{"formula": "Cd15CrSi16N32", "sg": "P1", "xc": "DFT (r2SCAN)", "unit cell volume [Å³]": 753.9, "number of atoms in the cell": 64, "volume per atom [Å³]": 11.78}
{"formula": "TbS2", "sg": "Cc", "xc": "DFT (r2SCAN)", "unit cell volume (Z = 8) [Å³]": 488.6, "volume per atom [Å³]": 20.36}
{"formula": "WO", "sg": "Pm-3m", "xc": "WC", "unit cell volume [Å³]": 69.81, "number of formula units Z": 3}
{"formula": "WO3", "sg": "Pbcm", "xc": "HSE12", "unit cell volume (16 atoms) [Å³]": 220.5, "volume per atom [Å³]": 13.78}
{"formula": "FeMn4Ni4", "sg": "I4/mmm", "xc": "DFT (PBEsol)", "remark": "not the ground state; doubtful", "unit cell volume (Z = 2) [Å³]": 186.4}
{"formula": "PdNiGe2", "sg": "Pmn21", "xc": "DFT (PBEsol)", "unit cell volume (Z = 2) [Å³]": 120.1}
{"formula": "CaAg3Zn2", "sg": "Cmmm", "xc": "r2SCAN+D3(BJ)-ATM", "unit cell volume [Å³]": 226.1, "number of formula units Z": 2}
{"formula": "antifluorite Rb2Se", "sg": "Fm-3m", "xc": "LAK", "unit cell volume [Å³]": 518.5, "number of formula units Z": 4}
{"formula": "HfZr3Pd2", "sg": "P4mm", "xc": "DFT (r2SCAN)", "unit cell volume [Å³]": 118.9, "number of formula units Z": 1, "volume per atom [Å³]": 19.82}
{"formula": "Hg6SSe3Te2", "sg": "P3m1", "xc": "DFT (PBEsol)", "unit cell volume [Å³]": 363.0, "number of formula units Z": 1}
{"formula": "BaNi2SnSb", "sg": "P4/nmm", "xc": "DFT (PBEsol)", "unit cell volume [Å³]": 211.3, "number of atoms in the cell": 10, "volume per atom [Å³]": 21.13}
{"formula": "Pu2Pt3Si5", "sg": "Ibam", "xc": "DFT (r2SCAN)", "unit cell volume [Å³]": 691.6, "number of atoms in the cell": 40, "volume per atom [Å³]": 17.29}
{"formula": "HfAs2", "sg": "Pnma", "xc": "DFT (r2SCAN)", "unit cell volume [Å³]": 225.7, "number of atoms in the cell": 12}
{"formula": "CrPd2Ag", "sg": "P4/mmm", "xc": "OFR2", "unit cell volume [Å³]": 59.79, "number of formula units Z": 1, "volume per atom [Å³]": 14.95}
{"formula": "Y4AsO4Cl", "sg": "P2/m", "xc": "MACE-MPA-0+D3(BJ) (machine-learned potential)", "unit cell volume [Å³]": 171.2, "number of formula units Z": 1}
{"formula": "MoIrNi", "sg": "P21/m", "xc": "hybrid DFT (HSE06)", "unit cell volume [Å³]": 79.24, "number of atoms in the cell": 6}
{"formula": "Ta2TeSe2", "sg": "Pm", "xc": "PET-OMat-S (machine-learned potential)", "unit cell volume [Å³]": 230.4, "number of formula units Z": 2}
{"formula": "DyAg2Al2", "sg": "P4/nmm", "xc": "DFT (r2SCAN)", "unit cell volume (10 atoms) [Å³]": 196.8}
{"formula": "Cd4ZnTe5", "sg": "I-4m2", "xc": "Stillinger-Weber (force field)", "unit cell volume (20 atoms) [Å³]": 655.4}
{"formula": "ZnCdSe2", "sg": "Pmc21", "xc": "hybrid DFT (HSE06)", "unit cell volume (8 atoms) [Å³]": 207.6, "volume per atom [Å³]": 25.95}
{"formula": "CsRbLi2S2", "sg": "P4mm", "xc": "DFT (r2SCAN)", "unit cell volume [Å³]": 149.8, "number of formula units Z": 1, "volume per atom [Å³]": 24.97}
{"formula": "Al2C", "sg": "P-3m1", "xc": "r2SCAN-L", "unit cell volume (Z = 1) [Å³]": 36.37}
{"formula": "Ga4AlP5", "sg": "Imm2", "xc": "DFT (PBE)", "unit cell volume [Å³]": 417.1, "number of formula units Z": 2, "volume per atom [Å³]": 20.85}
{"formula": "TiIrCu", "sg": "I4mm", "xc": "DFT (PBE)", "unit cell volume [Å³]": 85.44, "number of atoms in the cell": 6, "volume per atom [Å³]": 14.24}
{"formula": "HgZr4N3", "sg": "P63/mmc", "xc": "DFT (PBEsol)", "unit cell volume (Z = 2) [Å³]": 228.3, "volume per atom [Å³]": 14.27}
{"formula": "Ba10InGa", "sg": "I4/mmm", "xc": "rev-vdW-DF2", "unit cell volume [Å³]": 1277, "number of formula units Z": 2, "volume per atom [Å³]": 53.21}
{"formula": "Ni3FePt4", "sg": "P4/mmm", "xc": "DFT (r2SCAN)", "unit cell volume (Z = 1) [Å³]": 106.5}
{"formula": "Be4FeSi", "sg": "F-43m", "xc": "PET-OMat-S (machine-learned potential)", "unit cell volume (24 atoms) [Å³]": 200.8, "volume per atom [Å³]": 8.368}
{"formula": "Sn3SiO8", "sg": "Cmmm", "xc": "revPBE", "unit cell volume [Å³]": 275.6, "number of atoms in the cell": 24}
{"formula": "Ag3Sn5", "sg": "Pmmm", "xc": "r2SCAN+SOC", "unit cell volume [Å³]": 186.6, "number of formula units Z": 1}
{"formula": "Sc6NbTe2", "sg": "P-62m", "xc": "DFT (r2SCAN)", "unit cell volume (Z = 1) [Å³]": 210.2}
{"formula": "Pb2NbO4", "sg": "I4/mmm", "xc": "DFT (PBEsol)", "unit cell volume [Å³]": 208.2, "number of formula units Z": 2}